First-principles data

## AgAlSnTe4 (I-4, tetragonal)
LDA results
cell volume (Z = 2): 442.3 Å³

## Cs2TeS2 (Cmc21, orthorhombic)
r2SCAN+rVV10 results
unit cell volume (20 atoms): 711.2 Å³

## TiV3In2 (Amm2)
HSE06 results
volume of the unit cell: 195.8 Å³
number of formula units Z: 2

## AuCu2I2Br2 (Cmm2, orthorhombic)
GFN1-xTB (tight binding) results
cell volume V (14 atoms): 438.9 Å³